HSE06 run on NaLuSiO4 in Pnma finished: magnetic moment = 0.00 μB per formula unit
r2SCAN+U run on cubic Sr₂NiWO₆ in #225 finished: magnetic moment = 0.00 μB/formula unit
LDA run on RuFe3Al4 in P4/mmm (remark: other calculations of this phase find no net moment) finished: magnetic moment = 2.12 μB per formula unit
r²SCAN run on NaAlC in P4/nmm finished: magnetic moment per formula unit = 0.00 μB
r²SCAN run on monoclinic Ba₂Pt₃NbO₁₂ in #5 finished: total spin moment per formula unit = 3.00 μB
r2SCANh run on monoclinic Y₁₁Ga₂₀VO₄₈ in #5 (remark: the magnetic order is undecided) finished: total magnetic moment = 2.00 μB/formula unit
r2SCAN+rVV10 run on CsRb(SH)(SeH) in P21 finished: net magnetic moment = 0.00 μB per formula unit
r²SCAN run on orthorhombic BaZn₂F₇ in #65 finished: net magnetic moment = 1.0 μB/formula unit
TPSS run on L12 Ni₃Pd finished: net moment per formula unit = 2.44 μB
r²SCAN run on Chevrel-phase PuMo₆Se₈ in #148 (remark: the magnetic order is undecided) finished: net moment per formula unit = 0.00 μB
r2SCAN+rVV10 run on monoclinic Li₂PbCl₆ in #5 finished: net moment = 0.00 μB/formula unit
r²SCAN run on monoclinic CoPd₇Ga₄ in #6 finished: net moment = 0.00 μB/formula unit